First-principles data

Ti$_3$VN$_4$ (space group Cmmm) was studied in r2SCAN, where its net magnetic moment equals 0.00 μB/formula unit. Cr2Sb2O11 (space group R-3m) was studied in r2SCAN+U, where its net magnetic moment equals 0.00 μB/formula unit. MoPd$_6$Au (space group P4/mmm) was studied in r2SCAN, where its net magnetic moment equals 0.00 μB/formula unit. Within HSEsol, Cs10SbAsS8Cl4 (space group Imm2) is found to have a net magnetic moment of 0.00 μB/formula unit. Within r2SCAN, SrMg$_2$RuH$_8$ (space group P-3m1) is found to have a net magnetic moment of 0.00 μB/formula unit. SrNiZn (space group C2/m) was studied in r2SCAN, where its net magnetic moment equals 0.00 μB/formula unit. Within r2SCAN, Y$_3$Co$_2$Zn$_9$ (space group Immm) is found to have a net magnetic moment of 0.00 μB/formula unit. Within r2SCAN+rVV10, BiGaZrO5 (space group I4/mmm) is found to have a net magnetic moment of 0.00 μB/formula unit. CaMn$_2$Si$_2$N (space group I4/mmm) was studied in r2SCAN+SOC (remark: not the ground state), where its net magnetic moment equals 4.70 μB/formula unit. RbTlSe (space group P4/nmm) was studied in r2SCAN+rVV10, where its net magnetic moment equals 0.00 μB/formula unit. Within PBEsol+SOC, FeRhPdMn (space group I-4m2) is found to have a net magnetic moment of 0.16 μB/formula unit. Within r2SCAN, Sr$_7$Ag$_{24}$BeF$_{48}$ (space group P1) (remark: the magnetic order is undecided) is found to have a net magnetic moment of 0.00 μB/formula unit. Within r2SCAN, Nb$_2$MnB$_2$ (space group P4/mbm) (remark: other calculations of this phase find no net moment) is found to have a net magnetic moment of 0.66 μB/formula unit. Within r2SCAN, CeHfF$_7$ (space group P2$_1$) (remark: the magnetic order is undecided) is found to have a net magnetic moment of 1.00 μB/formula unit. Lu$_2$FeO$_5$ (space group C2/c) was studied in r2SCAN+U, where its net magnetic moment equals 0.00 μB/formula unit. Sc$_3$AsSe$_6$ (space group C222$_1$) was studied in r2SCAN+rVV10, where its net magnetic moment equals 0.00 μB/formula unit. Fe$_2$Ni$_5$ (space group C2/m) was studied in PBEsol (remark: another spin order may be lower), where its net magnetic moment equals 8.13 μB/formula unit. Within PBE0, Li3GdAs2 (space group P-3m1) (remark: other calculations of this phase find no net moment) is found to have a net magnetic moment of 7.00 μB/formula unit. C28H18Eu2N4O16S2 (space group P-1) was studied in r2SCAN+rVV10, where its net magnetic moment equals 6.01 μB/formula unit. M-fergusonite dysprosium orthotantalate was studied in r2SCAN (remark: 4f moments left out), where its net magnetic moment equals 0.00 μB/formula unit. Pr4Ni3Zn (space group Pmm2) was studied in r2SCAN (remark: 4f moments left out), where its net magnetic moment equals 0.00 μB/formula unit. Within r2SCAN, Ca$_2$VO$_4$F (space group C2/c) is found to have a net magnetic moment of 0.00 μB/formula unit. Within HSE06, trirutile manganese(II) antimonate is found to have a net magnetic moment of 0.00 μB/formula unit. MnIrCoPb (space group F-43m) was studied in HSE06 (remark: another spin order may be lower), where its net magnetic moment equals 5.69 μB/formula unit. Sn$_3$O$_4$F$_4$ (space group P-1) was studied in r2SCAN+rVV10, where its net magnetic moment equals 0.00 μB/formula unit. Within PBE, beta-iron monoboride (space group Pnma) is found to have a net magnetic moment of 1.17 μB/formula unit. K$_3$MoS$_4$ (space group I-43m) was studied in LAK (remark: another spin order may be lower), where its net magnetic moment equals 1.00 μB/formula unit. Within r2SCAN+U, KDy$_2$CuO$_4$ (space group P-3m1) (remark: 4f moments left out) is found to have a net magnetic moment of 0.00 μB/formula unit. Within r2SCAN, Mg$_4$Ni$_3$Zn$_3$ (space group P6$_3$/mmc) is found to have a net magnetic moment of 0.00 μB/formula unit. MgNi4O8 (space group R-3m) was studied in r2SCAN+U, where its net magnetic moment equals 0.00 μB/formula unit. FeMoAs$_2$ (space group Pmn2$_1$) was studied in PBEsol (remark: another spin order may be lower), where its net magnetic moment equals 2.01 μB/formula unit. Within r2SCAN, CeNb$_5$O$_{14}$ (space group P2$_1$/m) is found to have a net magnetic moment of 0.00 μB/formula unit.